Task: estimate the r2SCAN + SOC result for the strontium cobalt oxide SrCo2O4 (P2_1/m).
Answer: valence spin splitting 0.00 meV, valence spin splitting coefficient α 0.00 eV Å, conduction spin splitting 0.00 meV and conduction spin splitting coefficient α 0.00 eV Å

Task: estimate the derived from AMSET without the carriers' screening of phonons (r2SCAN's bands fitted to HSE06's, with spin-orbit coupling), and from the phonons' Boltzmann equation (r2SCAN) result for AgZn2BO4 (I-42m).
Answer: peak figure of merit with holes at 600 K for the lattice scaled from 300 K 0.12

Task: estimate the r2SCAN result for the Pr-Ni-Zn compound PrNiZn (P-62m).
Answer: mean Bader basin volume (Pr) 20.9 Å³, mean Bader basin volume (Ni) 18.9 Å³ and mean Bader basin volume (Zn) 18.0 Å³

Q: What does r2SCAN give for the scandium tungsten nitride Sc3WN5 (P-1)?
A: The computed least direct gap is 1.51 eV.

Q: What does r2SCAN give for the niobium nickel carbide Nb3NiC (Cmcm)?
A: The shear modulus is 95.3 GPa, the Young's modulus is 251 GPa, the Poisson ratio is 0.31, the density is 8.20 g/cm³, the hydrostatic bulk modulus is 224 GPa and the universal anisotropy index is 0.27.

Q: What does r2SCAN give for LiPaNSe (R-3m)?
A: The electrons per atom (filled shells, Se 4p) is 4.9 and the band centre from the valence band top (filled shells, Se 4p) is -3.79 eV.

Task: estimate the r2SCAN+rVV10 result for Ga4GeSb2Se (I-42m) (T = 600 K).
Answer: median free path (heat carriers) 42 nm, median speed (heat carriers) 2.1 km/s and median lifetime (heat carriers) 19 ps

Task: estimate the HSE06 result for a (010)-oriented surface of Cu2CdSiSSe3 (Cm) (11.9 Å thick film).
Answer: surface ionization energy 6.15 eV

Q: What does HISS give for the Sr-Mg-Ag compound SrMgAg (P4/nmm)?
A: The computed band gap is 0.00 eV.

Task: estimate the r2SCAN+U+rVV10 result for C2H6FeO6 (P2_1/c).
Answer: electrons per atom (filled shells, O 2p) 4.9 and band centre from the valence band top (filled shells, O 2p) -5.29 eV

Task: estimate the LDA result for the Nb-W-Cr compound NbWCr2 (Fm-3m).
Answer: bulk modulus 276 GPa

Q: What does r2SCAN give for ScCoAsH (P4/nmm)?
A: The net moment is 0.17 μB per atom.

Q: What does r2SCAN give for the Ru-Sn compound Ru3Sn (P4/mmm)?
A: The density is 11.62 g/cm³, the energy above competing phases is 287 meV/atom, the cohesive energy is 5.29 eV/atom and the states at Fermi level is 0.75 per eV per atom.

Q: What does r2SCAN give for A15 Nb3Sn?
A: The site moments (Nb) is 0.10 μB.

Q: What does r2SCAN give for a (01-12)-oriented surface of iron silicide Fe8Si (R-3)?
A: The surface energy is 2.50 J/m².

Task: estimate the r2SCAN result for the Ba-Pt-Sn compound Ba2Pt2Sn (C2/c).
Answer: reflectance (450 nm) 40 %, reflectance (550 nm) 52 %, reflectance (633 nm) 52 % and reflectance (650 nm) 52 %

Task: estimate the r2SCAN + SOC result for HfCo6P4 (P-6m2).
Answer: orbital moments (spins along a, Hf) -0.008 μB

Q: What does r2SCAN give for the Fe-Co compound Fe5Co2 (R-3m)?
A: The bulk modulus is 196 GPa.

Q: What does r2SCAN give for GaO (Pnnm)?
A: The computed least direct gap is 1.97 eV.

Q: What does r2SCAN give for MoPt2-type VPt2?
A: The shear modulus is 119 GPa and the Young's modulus is 306 GPa.

Task: estimate the r2SCAN result for Li2SrNb2O7 (Cmcm).
Answer: bulk over shear modulus 1.56, longitudinal sound speed 6.89 km/s, transverse sound speed 4.05 km/s, mean sound speed 4.49 km/s, Debye temperature 588 K and minimum lattice thermal conductivity 1.6 W/(m K)

Q: What does r2SCAN+D3(BJ) give for a (10-11)-oriented surface of magnesium zinc nitride MgZn2N2 (P-3m1) (10.2 Å thick film)?
A: The surface ionization energy is 3.78 eV.

Q: What does PET-MAD-S 1.6 (machine-learned potential) give for chalcopyrite CuTlTe2 ((001) plane strained biaxially by -1.5%)?
A: The lowest optical phonon at the zone centre (negative if imaginary) is 41.74 cm⁻¹.

Task: estimate the r2SCAN + SOC result for NH4LiPO3F (P21/c).
Answer: valence spin splitting 0.00 meV, valence spin splitting coefficient α 0.00 eV Å, conduction spin splitting 0.00 meV and conduction spin splitting coefficient α 0.00 eV Å